Computed values

r2SCAN meta-GGA gives ScK2Te3O12 in R-3m, No. 166 a N(E_F) with SOC of 0.30 per eV per atom. r²SCAN+rVV10 predicts that IrSrBaSi in R3m, No. 160 has a N(E_F) with SOC of 0.74 per eV per atom. r2SCAN meta-GGA predicts that Hf2CSb in P6_3/mmc, No. 194 has a N(E_F) with SOC of 0.43 per eV per atom. r2SCAN meta-GGA gives In4AuRh5 in P4/mmm, No. 123 a N(E_F) with SOC of 0.39 per eV per atom.